Simulation summary

r2SCAN predicts that Ga6La2Sr [P6/mmm, No. 191] has a unit cell volume (9 atoms) of 220.2 Å³.
r2SCAN+rVV10 predicts that SnMoY [P4/nmm, No. 129] has a conventional cell volume (6 atoms) of 133.7 Å³.
PET-MAD-S 1.6 (machine-learned potential) gives BiSrBaAt [R3m, No. 160] a cell volume (hexagonal axes) of 552.5 Å³, a number of formula units Z of 3 and a volume per atom of 46.04 Å³.
r2SCAN+rVV10 gives GaSnTlF6 [P3, No. 143] a unit cell volume (Z = 1) of 138.6 Å³ and a volume per atom of 15.40 Å³.
PBE predicts that GaMn3As [P4/nmm, No. 129] has a unit cell volume (Z = 2) of 138.4 Å³ and a volume per atom of 13.84 Å³.
r2SCAN predicts that InPt [C2/m, No. 12] has a conventional cell volume of 377.2 Å³ and a number of atoms in the cell of 20.
r2SCAN+rVV10 predicts that CrIn2Te4 [P-3m1, No. 164] has a volume of the unit cell of 230.5 Å³ and a number of formula units Z of 1.
HSE06 predicts that V4MoC4 [I4/m] has a volume of the conventional unit cell of 176.0 Å³ and a number of formula units Z of 2.
r2SCAN predicts that Cs(NH3)NH2 [Pnma] has a unit cell volume of 387.8 Å³ and a number of formula units Z of 4.
r2SCAN+rVV10+SOC predicts that Ga2InAsSb2 [Imm2] has a unit cell volume of 340.3 Å³, a number of atoms in the cell of 12 and a volume per atom of 28.36 Å³.
r2SCAN gives AlTi2N [P63/mmc, No. 194] a unit-cell volume (Z = 2) of 104.5 Å³.
PBEsol predicts that Zn6Se2TeS3 [P1] has a unit cell volume of 258.6 Å³ and a number of atoms in the cell of 12.
r2SCAN predicts that CrW4Nb [P4/mmm, No. 123] has a unit-cell volume (Z = 1) of 93.00 Å³.
PET-OMAD-S (machine-learned potential) predicts that 15R-ZnS has a cell volume V (hexagonal axes) of 576.7 Å³ and a number of atoms in the cell of 30.
r2SCAN gives ZnNiMg14 [Amm2, No. 38] a unit-cell volume (Z = 2) of 661.8 Å³.
r2SCAN predicts that Zn5B12N2 [R-3m, No. 166] has a unit cell volume (hexagonal axes) of 554.0 Å³ and a number of formula units Z of 3.